Calculated properties

## rhombohedral NbGe2Sb in R3m, No. 160
PET-OMat-S (machine-learned potential) results
remark: doubtful: it relaxed to a cell whose proportions differ from the given one's by over 8%
elastic constant C44: 27.58 GPa
polycrystalline Poisson's ratio ν (Hill average): 0.345
longitudinal sound speed in the polycrystalline material: 3.686 km/s
isotropic aggregate VS: 1.792 km/s
Debye temperature from elastic wave velocities: 216.3 K

## tetragonal SrHBr in P4/nmm, No. 129
PET-OMAD-S (machine-learned potential) results
elastic constant C44: 25.75 GPa
highest zone-center phonon frequency of the computed cell: 928.0 1/cm
polycrystalline Poisson's ratio ν (Hill average): 0.243
longitudinal sound speed in the polycrystalline material: 3.821 km/s
isotropic aggregate VS: 2.226 km/s
Debye temperature from elastic wave velocities: 267.3 K

## cubic LuYOsAg in F-43m, No. 216
DFT (PBEsol) results
elastic constant C44: 53.84 GPa
polycrystalline Poisson's ratio ν (Hill average): 0.328
longitudinal sound speed in the polycrystalline material: 3.896 km/s
isotropic aggregate VS: 1.973 km/s
Debye temperature from elastic wave velocities: 242.8 K

## tetragonal HfPd2Si2 in I4/mmm, No. 139
PET-OMAD-S (machine-learned potential) results
remark: doubtful: the cell is unstable against strain in DFT
elastic constant C44: 72.95 GPa
polycrystalline Poisson's ratio ν (Hill average): 0.351
longitudinal sound speed in the polycrystalline material: 5.105 km/s
isotropic aggregate VS: 2.449 km/s
Debye temperature from elastic wave velocities: 330.0 K